Calculations on Ca3Pt3Ga8 intermetallic (space group C2/m) with r²SCAN yield an interband ε2 (3 eV) of 12 and an interband ε2 (5 eV) of 6.9. With r²SCAN, we obtain for BaSr7Sn16 intermetallic (space group Pm) (remark: doubtful: the cells may differ in a second way, such as a distortion that only some of them made, so their differences needn't come from the stated change) a calculated band gap of 0.00 eV. Calculations on lithium iodide (LiI) (space group P6_3/mmc) with HSE06+D3(BJ) yield an energy of formation of -1.63 eV per atom. Experiment gives LiI (Fm-3m) a formation enthalpy of -65.07 kcal/mol (298 K). Calculations on TiSi2(111) [Fddd] on top of Bi2MgO6(100) with r2SCAN+rVV10 (remark: this method failed a lab check: work of separation) yield a work of separation of 4.20 J/m². With r²SCAN, we obtain for calcium titanium oxide (Ca3Ti2O7) (space group I4/mmm) an electron density of states mass of 1.5 m_e, an effective density of conduction states at 300 K of 4.4e+19 per cm³, a distance to the next conduction band of 0.07 eV, a hole mass of 1.6 m_e, a hole density of states mass of 2.8 m_e and an effective density of valence states at 300 K of 1.1e+20 per cm³. Calculations on Rh4Ni5 intermetallic (space group I4/mmm) with PET-OMat-S (machine-learned potential) yield a volume of 12.4 Å³ per atom. With TM, we obtain for Ag8InSn2 (space group C2/m) a density of states within about 0.4 eV of the Fermi level of 0.294 states/eV per atom. With r²SCAN, we obtain for Cs4RbCuO2Te (space group P4/mmm) (on the lattice of Cs4RbCuO2Se) a lowest optical phonon at the zone centre (negative if imaginary) of 28.73 cm⁻¹. Calculations on SnCrSeO4 (space group R-3m) with r2SCAN+U+rVV10 yield a density of 5.78 g/cm³, an energy above competing phases of 322 meV/atom and a states at Fermi level of 0.10 per eV per atom. Calculations on β-TaON (space group P21/c) with r²SCAN yield a strongest infrared line of 431 cm-1, a strongest infrared line's intensity of 1598 km/mol, a total infrared intensity of 5311 km/mol and a highest polar longitudinal frequency of 842 cm-1. Calculations on amorphous In0.12Ge0.16Te0.72 with r2SCAN+rVV10 (remark: a learned potential made the glass) yield a density of 5.577 g/cm³, a Young's modulus of 20.698 GPa, a mean coordination of 2.847, a mean bond length of 2.780 Å and a formation energy of -0.044 eV/atom. With HSE06 + SOC, we obtain for conduction electrons in HgAg2GeTe2S2 (space group C2) a Seebeck coefficient at 900 K (doping 1e+18 per cm³) of -377 μV/K, a Seebeck coefficient at 900 K (doping 1e+19 per cm³) of -216 μV/K and a Seebeck coefficient at 900 K (doping 1e+20 per cm³) of -123 μV/K.